DFT results

r²SCAN run on NaPr₂OsO₆ [#14] finished: isochoric heat capacity (50 K) = 37 J/(mol K), isochoric heat capacity (100 K) = 89 J/(mol K), isochoric heat capacity (200 K) = 163 J/(mol K), isochoric heat capacity (298 K) = 199 J/(mol K), isochoric heat capacity (600 K) = 234 J/(mol K), isochoric heat capacity (1000 K) = 244 J/(mol K)
r²SCAN run on CuFeCr₄Se₄S₄ [#216] finished: isochoric heat capacity (50 K) = 69 J/(mol K), isochoric heat capacity (100 K) = 181 J/(mol K), isochoric heat capacity (200 K) = 286 J/(mol K), isochoric heat capacity (298 K) = 318 J/(mol K), isochoric heat capacity (600 K) = 340 J/(mol K), isochoric heat capacity (1000 K) = 346 J/(mol K)
r2SCAN+rVV10 run on Cs₂PtCl₄ [#123] finished: isochoric heat capacity (50 K) = 82.6 J/(mol K), isochoric heat capacity (100 K) = 125.3 J/(mol K), isochoric heat capacity (200 K) = 156.8 J/(mol K), isochoric heat capacity (298 K) = 165.9 J/(mol K), isochoric heat capacity (600 K) = 172.2 J/(mol K), isochoric heat capacity (1000 K) = 173.6 J/(mol K)
r²SCAN run on CaMg2SbN [P4/mmm] finished: isochoric heat capacity (50 K) = 24.5 J/(mol K), isochoric heat capacity (100 K) = 60.0 J/(mol K), isochoric heat capacity (200 K) = 96.5 J/(mol K), isochoric heat capacity (298 K) = 110.0 J/(mol K), isochoric heat capacity (600 K) = 120.5 J/(mol K), isochoric heat capacity (1000 K) = 123.0 J/(mol K)
r²SCAN run on GaRuF₆ [#148] finished: isochoric heat capacity (50 K) = 23.2 J/(mol K), isochoric heat capacity (100 K) = 70.4 J/(mol K), isochoric heat capacity (200 K) = 133.6 J/(mol K), isochoric heat capacity (298 K) = 162.4 J/(mol K), isochoric heat capacity (600 K) = 188.8 J/(mol K), isochoric heat capacity (1000 K) = 195.2 J/(mol K)
r²SCAN run on Sr₂ZnZrS₅ [#36] finished: isochoric heat capacity (50 K) = 61.2 J/(mol K), isochoric heat capacity (100 K) = 131.4 J/(mol K), isochoric heat capacity (200 K) = 189.9 J/(mol K), isochoric heat capacity (298 K) = 207.9 J/(mol K), isochoric heat capacity (600 K) = 220.5 J/(mol K), isochoric heat capacity (1000 K) = 223.2 J/(mol K)
r²SCAN run on filled skutterudite CeFe₄P₁₂ [#204] finished: isochoric heat capacity (50 K) = 26 J/(mol K), isochoric heat capacity (100 K) = 116 J/(mol K), isochoric heat capacity (200 K) = 279 J/(mol K), isochoric heat capacity (298 K) = 347 J/(mol K), isochoric heat capacity (600 K) = 403 J/(mol K), isochoric heat capacity (1000 K) = 416 J/(mol K)
r²SCAN run on IrVO₅ [#15] finished: isochoric heat capacity (50 K) = 18.2 J/(mol K), isochoric heat capacity (100 K) = 49.7 J/(mol K), isochoric heat capacity (200 K) = 98.0 J/(mol K), isochoric heat capacity (298 K) = 125.3 J/(mol K), isochoric heat capacity (600 K) = 157.5 J/(mol K), isochoric heat capacity (1000 K) = 168.0 J/(mol K)